Simulation summary

r²SCAN run on CrNp8S17 (space group C2/m) finished: E_hull = 2 meV per atom, E_coh = 5.24 eV atom⁻¹, total density of states (TDOS) at EF = 0.11 per eV per atom, γ_bare = 6.8 mJ/(mol K²), ρ_calc = 7.20 g/cm³
r²SCAN run on SnMgCuS4 (space group No. 74) finished: E_hull = 95 meV per atom, E_coh = 3.65 eV atom⁻¹, total density of states (TDOS) at EF = 0.61 per eV per atom, γ_bare = 10.15 mJ/(mol K²), ρ_calc = 4.00 g/cm³, SOC-corrected formation energy = -0.691 eV atom⁻¹